Formula & Symmetry & Functional & Remark & Result \\
\hline
CaCoO3 & P21/m & r2SCAN+U & - & energy above hull (E$_{hull}$) 100 meV atom⁻¹; theoretical density 4.90 g/cm3 \\
FeC$_6$O$_3$SCl$_2$ & P-1, #2 & r2SCAN+rVV10 & - & energy above hull (E$_{hull}$) 342 meV atom⁻¹; cohesive energy 5.45 eV atom⁻¹; theoretical density 2.15 g/cm3 \\
stannic fluoride & I4/mmm, #139 & r2SCAN+rVV10 & - & effective mass of conduction electrons within the a–b plane 0.53 m₀; electron effective mass m$_e$* along the c direction 0.66 m₀ \\
a-Al$_2$O$_3$ with a crystalline W$_3$TaC$_4$ metal gate, with 4.5 O/nm² at the interface & - & r2SCAN with HSE06 band edges & a learned potential made the glass; doubtful & φ$_{Bp}$ 4.071 eV \\